DFT results

LiAlO2 [Fd-3m] by r2SCAN => ρ 3.46 g cm⁻³, energy above the convex hull of competing phases 9 meV atom⁻¹, crystal binding energy relative to isolated atoms 5.67 eV per atom; vs measured: LiAlO2 (phase not stated): density 2.55 g/cm³
Pt$_2$NiAuAl$_6$ [P3m1, trigonal] by r²SCAN+rVV10 => average volume per atom 15.5 A^3/atom